Simulation summary

cubic perovskite BaNbO3 in Pm-3m, at 15 GPa by PET-OMAD-S (machine-learned potential) => lowest zone-centre optic mode frequency (negative when imaginary) 160.8 1/cm, orientation-averaged linear thermal expansion coefficient αL(300 K) 4.797 ppm/°C, thermodynamic Grüneisen parameter γth at 300 K 1.368, isobaric heat capacity at 300 K 98.75 J/(mol K), entropy at 298.15 K 101.35 J/(mol K)
ZrCu4 in I4/m by r²SCAN => E above hull 72 meV/atom, atomisation energy per atom 4.35 eV/atom, total density of states (TDOS) at EF 0.43 per eV per atom, band value of the electronic specific heat coefficient 5.00 mJ/(mol K²), density 8.44 g/cm^3